r²SCAN+rVV10 gives Pmn2₁ Cu₂ZnSiS₄ (010) on a Fd3̄m Ge (111) substrate an interfacial work of separation of 0.854 J/m², a d_min (film–substrate) of 2.38 angstrom and an interfacial dipole of -0.312 eV.